SevenNet-l3i5 (machine-learned potential) gives Ti2NbSi2 (space group P4/mbm) a unit-cell volume of 156.9 Å³, a number of formula units Z of 2 and a volume per atom of 15.69 Å³.
r2SCAN+rVV10 predicts that AlBF4S (space group P2_1/c, No. 14) has a unit cell volume (28 atoms) of 337.4 Å³ and a volume per atom of 12.05 Å³.